DFT results

Calculations on tetragonal Hf2CN (P4/mmm, #123) with PBE yield a conventional cell volume of 48.80 Å³ and a number of formula units Z of 1. With r2SCAN, we obtain for Sr2CrRuO6 (R-3) a cell volume V (hexagonal axes) of 351.3 Å³ and a number of atoms in the cell of 30. Calculations on orthorhombic Ta2Ge (Pnma, #62) with r²SCAN+rVV10 yield a unit-cell volume of 200.8 Å³ and a number of formula units Z of 4. With PBEsol, we obtain for cubic TaW2Mo (F-43m, #216) a unit cell volume (Z = 4) of 255.6 Å³. Calculations on orthorhombic GeSb2Se2Te2 (Imm2, #44) with PET-OMAD-S (machine-learned potential) yield a volume of the conventional unit cell (14 atoms) of 398.1 Å³. With rev-vdW-DF2, we obtain for WMoTe4 (P3m1) a conventional cell volume of 609.7 Å³ and a number of atoms in the cell of 24. Calculations on TaMoCN (R3m) with optB88-vdW yield a volume of the conventional unit cell (hexagonal axes) of 130.8 Å³ and a number of formula units Z of 3. With SCAN+rVV10, we obtain for rhombohedral Al2B3P4Sb (R3m, #160) a cell volume V (hexagonal axes) of 489.1 Å³ and a number of formula units Z of 3. With r2SCAN, we obtain for Sc2MgRu (P4/mmm) a unit cell volume (Z = 1) of 80.96 Å³ and a volume per atom of 20.24 Å³. Calculations on trigonal Hg4Ti8N7 (P-3m1, #164) with r2SCAN yield a cell volume V of 239.2 Å³, a number of formula units Z of 1 and a volume per atom of 12.59 Å³. Calculations on trigonal strontium nitride hydride (Sr2NH) (P-3m1, #164) with PBEsol yield a unit cell volume (4 atoms) of 75.86 Å³ and a volume per atom of 18.96 Å³. With r2SCAN, we obtain for C15 NbCo2 (Fd-3m, #227) a cell volume V (Z = 8) of 311.3 Å³ and a volume per atom of 12.97 Å³.